## Ti$_{10}$ON$_{10}$ [P4/mmm]
r²SCAN results
magnetic moment: 0.00 μB/formula unit

## NaCl-type ScC
PBE results
magnetic moment: 0.00 μB/formula unit

## HfLuN [P4/nmm]
r²SCAN results
magnetic moment: 0.00 μB/formula unit

## ScFeC2 [P4/nmm]
PBEsol results
remark: the magnetic order is undecided
magnetic moment: 0.00 μB/formula unit

## Mg$_4$ScLa [Cm]
r²SCAN results
magnetic moment: 0.29 μB/formula unit

## VNb$_4$O$_{12}$ [P1]
r²SCAN+U results
magnetic moment: 1.00 μB/formula unit

## CuNiTi [I4mm]
r²SCAN results
magnetic moment: 0.00 μB/formula unit

## SnTi$_4$O$_{10}$ [P$\bar{1}$]
HSE06 results
magnetic moment: 0.00 μB/formula unit

## PbMnRb$_2$S$_4$ [I$\bar{4}$2m]
r²SCAN+rVV10 results
remark: not the ground state
magnetic moment: 0.00 μB/formula unit

## CuYbAs$_2$ [P4/nmm]
r²SCAN results
remark: the magnetic order is undecided
magnetic moment: 0.00 μB/formula unit

## GdNaAs$_2$O$_7$ [C2]
r²SCAN results
magnetic moment: 7.00 μB/formula unit

## Na2Nb3O6 [P-62m]
r²SCAN results
magnetic moment: 0.00 μB/formula unit

## AlIr$_2$Si$_2$ [P$\bar{3}$m1]
r²SCAN+rVV10 results
magnetic moment: 0.00 μB/formula unit

## FeLi$_4$Sb$_2$ [Cm]
r²SCAN results
magnetic moment: 0.00 μB/formula unit

## MnYAs$_2$ [P4/nmm]
r²SCAN results
remark: another spin order may be lower
magnetic moment: 3.85 μB/formula unit

## Cs3AgO [Pm-3m]
r²SCAN results
magnetic moment: 0.00 μB/formula unit

## Cs13Nb2In6As10 [P-1]
r²SCAN+rVV10 results
magnetic moment: 1.00 μB/formula unit

## BaMgTa2O6 [R3]
PBEsol results
magnetic moment: 0.00 μB/formula unit

## LiNbO3-type NiPbO$_3$
HSE06 results
magnetic moment: 0.00 μB/formula unit

## CdMg$_2$O$_3$ [Immm]
r²SCAN results
magnetic moment: 0.00 μB/formula unit

## W$_2$Y$_2$O$_7$ [C2/m]
r²SCAN+U results
magnetic moment: 0.00 μB/formula unit

## CaY2BeO5 [P21/c]
r²SCAN results
magnetic moment: 0.00 μB/formula unit

## Mn$_2$Zr Laves phase
TPSS results
remark: other calculations of this phase find no net moment
magnetic moment: 1.25 μB/formula unit

## ZrTiC [C2/m]
r²SCAN results
magnetic moment: 0.00 μB/formula unit